First-principles data

- LaCoGaN (P4/nmm): r²SCAN (remark: The state that began with all its spins parallel has lost its moments, and lies 1.1 meV per spin above this order in r2SCAN, which is far less than parallel spins do in the model. So its spins don't follow the model, and none of these values can be relied on) mean atomic spin moment of cobalt including its induced spin density 0.43 Bohr magnetons
- Y₂CoGe (Amm2): r²SCAN mean atomic spin moment of cobalt including its induced spin density 0.90 Bohr magnetons
- ZrCoGe (P4/nmm): r²SCAN mean atomic spin moment of cobalt including its induced spin density 0.88 Bohr magnetons
- KAg2MoBr8 (P-1): r²SCAN mean atomic spin moment of molybdenum including its induced spin density 2.1 Bohr magnetons
- MnIn₂TeO₈ (Cmmm): r2SCAN+U mean atomic spin moment of manganese including its induced spin density 3 Bohr magnetons
- GdPd₂O₄ (I4₁/a): r²SCAN mean atomic spin moment of gadolinium including its induced spin density 6.93 Bohr magnetons
- MnPdBr₆ (C2/m): r2SCAN+U+rVV10 mean atomic spin moment of manganese including its induced spin density 5 Bohr magnetons
- FeAu₂ScO₆ (C2/c): r2SCAN+U mean atomic spin moment of iron including its induced spin density 5 Bohr magnetons
- RbPbCrCl6 (P312): r2SCAN+U+rVV10 mean atomic spin moment of chromium including its induced spin density 3 Bohr magnetons
- Cr₃AlC (Pm3̄m): r²SCAN mean atomic spin moment of chromium including its induced spin density 2.32 Bohr magnetons
- AuSnF₆ (P1̄): r2SCAN+rVV10 mean atomic spin moment of gold including its induced spin density 1 Bohr magnetons
- Tl₂IrBr₂F₄ (C2/m): r2SCAN+rVV10 mean atomic spin moment of iridium including its induced spin density 1 Bohr magnetons
- FeIn2AlO6 (R3): r2SCAN+U mean atomic spin moment of iron including its induced spin density 5 Bohr magnetons
- C₈H₂₀Cl₂CoN₄O₄ (P1̄): r2SCAN+rVV10 mean atomic spin moment of cobalt including its induced spin density 3 Bohr magnetons
- Co₂WGa (P4/mmm): r²SCAN (remark: The state that began with all its spins parallel has lost its moments, and lies 71 meV per spin above this order in r2SCAN, which is far less than parallel spins do in the model. So its spins don't follow the model, and none of these values can be relied on) mean atomic spin moment of cobalt including its induced spin density 1.09 Bohr magnetons
- La₃Co₂In₃ (P6̄2m): r²SCAN (remark: With all its spins parallel, the crystal lies 35 meV per spin above this order in r2SCAN, which is far more than in the model. So its spins don't follow the model, and none of these values can be relied on) mean atomic spin moment of cobalt including its induced spin density 1.23 Bohr magnetons